Calculated properties

Compound & Symmetry & Method & Result \\
\hline
cotunnite-type CaH$_2$ & No. 62 & DFT-PBEsol & conventional cell volume (Z = 4) 136.8 Å³ \\
SnCaS$_2$ & No. 166 & SevenNet-0 (machine-learned potential) & volume of the conventional unit cell (hexagonal axes, 12 atoms) 297.5 Å³ \\
Be$_2$GeS$_4$ & No. 82 & DFT-HSE06 & unit cell volume (Z = 2) 244.0 Å³; volume per atom 17.43 Å³ \\
Fe$_2$MnO$_4$ & No. 31 & r2SCAN+U & cell volume V 198.7 Å³; number of atoms in the cell 14; volume per atom 14.19 Å³ \\